Calculated properties

trigonal calcium manganese phosphide (CaMn2P2) (P-3m1, trigonal) by r²SCAN => electron density-of-states effective mass 1.6 m₀, effective conduction band density of states (300 K) 4.9e+19 cm⁻³, splitting between the lowest CB and the next like-spin CB 0.18 eV, effective mass of holes 1.5 m₀, valence band DOS mass 1.7 m₀, valence band effective density of states N_v at 300 K 5.5e+19 cm⁻³
tetragonal CsAs4F13 (I-4, tetragonal) by r²SCAN => electron density-of-states effective mass 3.8 m₀, effective conduction band density of states (300 K) 1.9e+20 cm⁻³, gap to the next-higher conduction band 0.43 eV, effective mass of holes 8.1 m₀, valence band DOS mass 7.3 m₀, valence band effective density of states N_v at 300 K 5e+20 cm⁻³
triclinic VSbF10 (P-1, triclinic) by r2SCAN+rVV10 => electron density-of-states effective mass 22 m₀, effective conduction band density of states (300 K) 2.6e+21 cm⁻³, gap to the next-higher conduction band 0.01 eV, effective mass of holes 6.7 m₀, valence band DOS mass 20 m₀, valence band effective density of states N_v at 300 K 2.2e+21 cm⁻³
trigonal strontium nickel oxide (Sr4Ni3O9) (P321, trigonal) by r2SCAN+U => electron density-of-states effective mass 7.9 m₀, effective conduction band density of states (300 K) 5.6e+20 cm⁻³, splitting between the lowest CB and the next like-spin CB 0.00 eV, energy separation to the opposite-spin conduction band minimum 0.00 eV, effective mass of holes 13 m₀, valence band DOS mass 12 m₀
monoclinic cesium strontium bromide (Cs2Sr3Br8) (C2/m, monoclinic) by r2SCAN+rVV10 => electron density-of-states effective mass 0.42 m₀, effective conduction band density of states (300 K) 6.8e+18 cm⁻³, gap to the next-higher conduction band 0.83 eV, effective mass of holes 8.4 m₀, valence band DOS mass 8.9 m₀, valence band effective density of states N_v at 300 K 6.6e+20 cm⁻³
Rb2InRhO4 (P-3m1) by r²SCAN => electron density-of-states effective mass 15 m₀, effective conduction band density of states (300 K) 1.5e+21 cm⁻³, gap to the next-higher conduction band 0.72 eV, effective mass of holes 7.3 m₀, valence band DOS mass 12 m₀, valence band effective density of states N_v at 300 K 1.1e+21 cm⁻³
C16H28Cl2N4NiO8 (P-1) by r2SCAN+rVV10 => electron density-of-states effective mass 17 m₀, effective conduction band density of states (300 K) 1.7e+21 cm⁻³, gap to the next-higher conduction band 0.42 eV, valence band DOS mass 23 m₀, valence band effective density of states N_v at 300 K 2.8e+21 cm⁻³, energy spacing of the two uppermost valence bands 0.35 eV
orthorhombic calcium niobium nitride (Ca3NbN3) (Cmcm, orthorhombic) by r²SCAN => electron density-of-states effective mass 1.7 m₀, effective conduction band density of states (300 K) 5.5e+19 cm⁻³, gap to the next-higher conduction band 0.00 eV, effective mass of holes 0.61 m₀, valence band DOS mass 5.1 m₀, valence band effective density of states N_v at 300 K 2.9e+20 cm⁻³
tetragonal Li2SiF6 (P42/mnm, tetragonal) by r²SCAN => electron density-of-states effective mass 0.67 m₀, effective conduction band density of states (300 K) 1.4e+19 cm⁻³, gap to the next-higher conduction band 1.63 eV, effective mass of holes 4.3 m₀, valence band DOS mass 4.0 m₀, valence band effective density of states N_v at 300 K 2e+20 cm⁻³
tetragonal rubidium potassium indium telluride (RbKIn2Te4) (I422, tetragonal) by r2SCAN+rVV10 => electron density-of-states effective mass 0.30 m₀, effective conduction band density of states (300 K) 4.2e+18 cm⁻³, gap to the next-higher conduction band 1.86 eV, effective mass of holes 0.75 m₀, valence band DOS mass 2.2 m₀, valence band effective density of states N_v at 300 K 7.9e+19 cm⁻³
monoclinic manganese tin oxide (MnSnO3) (C2/c, monoclinic) by r2SCAN+U => electron density-of-states effective mass 0.33 m₀, effective conduction band density of states (300 K) 4.8e+18 cm⁻³, splitting between the lowest CB and the next like-spin CB 2.56 eV, effective mass of holes 4.1 m₀, valence band DOS mass 7.2 m₀, valence band effective density of states N_v at 300 K 4.8e+20 cm⁻³
triclinic C18H18Br2O10 (P-1, triclinic) by r2SCAN+rVV10 => electron density-of-states effective mass 7.1 m₀, effective conduction band density of states (300 K) 4.8e+20 cm⁻³, gap to the next-higher conduction band 0.22 eV, effective mass of holes 5.3 m₀, valence band DOS mass 8.2 m₀, valence band effective density of states N_v at 300 K 5.9e+20 cm⁻³